Formula, Symmetry, Case, Method, Remark, Result
Ag₂CdGeSeTe₃, "Cm, no. 8", F_{Se} center, r²SCAN+rVV10 with HSE06 band edges, -, (1-/1+) charge transition level above the VBM 0.37 eV; (1-/1+) charge transition level below the CBM 0.27 eV
pyrochlore F₆Hg₂Mn₂S, -, -, PBEsol+U, has imaginary modes, static dielectric constant κ 24.0
Al₃O₆Y, -, "(100) thin film, about 10 Å thick (on the ordered crystal's own axes), with Sc for the outermost Al", HISS, -, ionization potential (IP) 3.61 eV
PdS₆Ta₃, "P6₃/mcm, no. 193", -, r2SCAN, -, volume per atom 18.3 A^3/atom